Computed values

- Ba2Si3 in Cmcm: r2SCAN density ρ 4.33 g/cm3, energy above the lowest-energy combination of other phases 24 meV per atom, cohesive energy 4.09 eV atom⁻¹, total DOS at the Fermi energy 0.40 per eV per atom
- tetragonal Y5Si2B8 in P4/mbm: r2SCAN density ρ 4.59 g/cm3, energy above the lowest-energy combination of other phases -16 meV per atom, cohesive energy 6.04 eV atom⁻¹, total DOS at the Fermi energy 0.29 per eV per atom
- monoclinic Be2B5C5 in P21/m: r2SCAN density ρ 2.26 g/cm3, energy above the lowest-energy combination of other phases 131 meV per atom, cohesive energy 6.40 eV atom⁻¹, total DOS at the Fermi energy 0.19 per eV per atom
- triclinic Co13Ir2 in P-1: r2SCAN density ρ 11.10 g/cm3, cohesive energy 5.03 eV atom⁻¹, total DOS at the Fermi energy 0.71 per eV per atom